First-principles data

With r²SCAN+D3, we obtain for B2 OsTi an enthalpy of formation of -0.8 eV per atom.

Calculations on CdZn2Se3 (P3m1) (on the lattice of CdZn2S3) with HSE06 yield a calculated minimum direct band gap of 2.053 eV.